Q: What does DFT (r2SCAN) give for Ir₂Rb₃H₉ in P6₃/mmc, #194?
A: The unit cell volume is 458.9 Å³ and the number of atoms in the cell is 28.

Task: estimate the r²SCAN+U result for FeCuTeO₅F in Pna2₁, #33.
Answer: volume of the conventional unit cell (36 atoms) 392.0 Å³ and volume per atom 10.89 Å³

Task: estimate the PET-MAD-S 1.6 (machine-learned potential) result for NaAlTe2 in I-42d.
Answer: volume of the conventional unit cell (16 atoms) 540.3 Å³ and volume per atom 33.77 Å³

Task: estimate the DFT-PBEsol result for AgKH₂ in C2/m, #12.
Answer: volume of the conventional unit cell 300.3 Å³ and number of atoms in the cell 16